{"formula": "Ag2Pt3", "case": "(0001)-oriented film, about 12 Å thick, with ruthenium in place of the outermost platinum", "xc": "PBEsol+DMFT", "electronic specific-heat coefficient γ [mJ/(mol K²)]": 43.240}
{"formula": "Fe4TiZr", "sg": "F-43m", "xc": "PBEsol+DMFT", "electronic specific-heat coefficient γ [mJ/(mol K²)]": 66.72}
{"formula": "ZrHf2Mo", "sg": "P4/mmm", "xc": "PBEsol+DMFT", "electronic specific-heat coefficient γ [mJ/(mol K²)]": 15.748}
{"formula": "(0001)-oriented Ni2Co surface", "sg": "P-3m1", "case": "film 12.0 angstroms in thickness", "xc": "PBEsol+DMFT", "electronic specific-heat coefficient γ [mJ/(mol K²)]": 70.80}